r2SCAN run on zinc-blende BeSe (space group F-43m) finished: V/N = 17 Å^3/atom
r2SCAN run on Sn2AlBa (space group No. 63) finished: V/N = 31 Å^3/atom